DFT results

We ran AMSET without the carriers' screening of phonons (r²SCAN's bands fitted to HSE06's, with spin-orbit coupling) on CdCu₂SiTe₂Se₂ (#5) (temperature: 600, bands: hse06, carriers: electrons, doping: 19) and found that its relative contribution of polar optical phonons to electron scattering in the pure crystal at 600 K is 93 %, its intrinsic electron–polar-phonon scattering rate at 600 K is 32.8 per ps, its n-type electrical conductivity from AMSET at a carrier density of 10¹⁹ cm⁻³ and T = 600 K is 298 S/cm and its Seebeck coefficient calculated with AMSET at 600 K and an electron concentration of 10¹⁹ cm⁻³ is -169 uV/K.